Computed values

| formula | space group | method | result |
|---|---|---|---|
| FeVTe₂ | P2₁/c | r2SCAN+rVV10 | absolute local spin moment on Fe including SOC 2.89 Bohr magnetons; absolute local spin moment on V including SOC 2.04 Bohr magnetons |
| KAg₂NbSe₄ | Ama2 | r2SCAN+rVV10 | Bader volume averaged over K sites 25.2 Å^3; Bader volume averaged over Ag sites 22.8 Å^3; Bader volume averaged over Nb sites 14.9 Å^3; Bader volume averaged over Se sites 36.6 Å^3 |
| Bi6MnTe10 | R-3m | r2SCAN+rVV10 | electron DOS effective mass 0.23 m0; effective density of states in the conduction band at room temperature 2.8e+18 cm^-3; energy of the next same-spin conduction band above the lowest conduction band 0.06 eV; ΔE from CBM to opposite-spin CBM 0.01 eV; effective mass of a hole (m*h) 0.54 m0; m*_DOS,h 0.35 m0 |
| Y₃Mg₂Pt₃ | P6₃/mcm | DFT-r2SCAN | mean atomic volume 21.7 A^3/atom |